Computed values

| formula | space group | functional | ΔH$_{mix}$ relative to BiPTe (Pnma) and BiPS (Pnma) [meV atom⁻¹] |
|---|---|---|---|
| Bi2P2TeS | Pmn21 | GGA-PBEsol | 17.28 |